r2SCAN+U run on BaCo2GeO6 (C2/m, No. 12) finished: magnetic moment = 0.00 μB per formula unit
r2SCAN+rVV10 run on K2MgGeI6 (R3, No. 146) finished: magnetic moment = 0.00 μB per formula unit
r2SCAN run on BaCdO2 (Pnma, No. 62) finished: magnetic moment = 0.00 μB per formula unit
r2SCAN+rVV10 run on MgPdBi2 (I4/mmm) finished: magnetic moment = 0.00 μB per formula unit